Compound & Symmetry & Method & Magnetic moment [μB per formula unit] \\
\hline
KCuPO4 & Cmce, No. 64 & r2SCAN & 0.00 \\